Computed values

r2SCAN gives ordered Rb$_{0.5}$K$_{0.5}$PdF$_3$ (space group #51) a V/N of 15.7 A^3/atom. PBEsol predicts that Ru3Cu (space group P-6m2) has a lowest zone-center optical phonon frequency (negative if imaginary) of 105.8 cm^-1, a basal-plane ρ$_e$-ph at 300 K of 8.503 μΩ-cm, a c-axis resistivity due to electron-phonon scattering at 300 K of 13.37 μΩ-cm, a λ of 0.359 and an electron mean free path λ (300 K) of 7.405 nm. r²SCAN+rVV10 predicts that ZnGa2SiP4 (space group Pmc21) has a formation energy from the elements of -0.45 eV atom⁻¹. r2SCAN predicts that BeCN$_2$ (space group #7) has a total magnetic moment per atom of 0.00 μB per atom. When unstrained PbTiO3 (P4mm) is measured, the bulk modulus is 81.56 GPa. PBEsol gives PbTiO3 (space group P4mm) (+1.5% biaxial strain in the (001) plane) a bulk modulus B of 100 GPa. r²SCAN+rVV10 predicts that KYThTe4 (space group P21/m) has a formation energy from the elements of -1.52 eV atom⁻¹. r²SCAN+rVV10 predicts that As$_2$K$_4$Zn (space group #166) has a formation energy from the elements of -0.57 eV atom⁻¹. PBEsol gives L12 NbRh$_3$ a formation energy from the elements of -0.55 eV atom⁻¹. MEAM (force field) gives L12 Pd$_3$Ti (space group #221) (uniaxially strained by -1.6% along [001]) an energy relative to the unstrained structure of 0.820 meV/atom and an applied uniaxial stress (σ > 0 for tension) of -1.058 GPa. LDA predicts that C$_2$HfSi (space group #156) has a lowest zone-center optical phonon frequency (negative if imaginary) of 162.3 cm^-1. r2SCAN predicts that Co$_6$Zn (space group #148) has a calculated density of 8.93 g/cm^3, a cohesive energy (E$_{coh}$) of 4.23 eV atom⁻¹ and an electronic DOS g(E$_F$) of 0.79 per eV per atom. r²SCAN+rVV10 gives NaSbSnTe$_3$ (space group #156) a formation energy from the elements of -0.45 eV atom⁻¹. PBEsol gives CdZrO3 (space group R-3) a C$_{33}$ of 173.1 GPa, a C$_{44}$ of 34.09 GPa, a ν (Hill average) of 0.361, a polycrystalline longitudinal elastic wave velocity v$_l$ of 5.764 km/s, a polycrystalline shear wave velocity of 2.689 km/s and a Debye temperature (elastic) of 381.6 K. Measurements on WO3 (P21/c) find a density of 7.16 g/cm³ (crystalline, approximate) and a cohesive energy of 2439.8 kJ/mol (atomisation enthalpy at 298 K). r2SCAN predicts that tungstic oxide (WO$_3$) (space group #161) has a calculated density of 7.14 g/cm^3, an E$_{hull}$ (compound itself excluded from the hull) of 10 meV/atom and a cohesive energy (E$_{coh}$) of 6.41 eV atom⁻¹. When ZrN (NaCl type, Fm-3m) at ambient pressure is measured, the resistivity is 13.6 μΩ cm (298 K). PBEsol predicts that rock-salt zirconium mononitride (under 5 GPa) has a room-temperature resistivity of 10.4 μΩ-cm. PBEsol gives Au$_2$HfSn (space group #225) a lowest zone-center optical phonon frequency (negative if imaginary) of 83.37 cm^-1.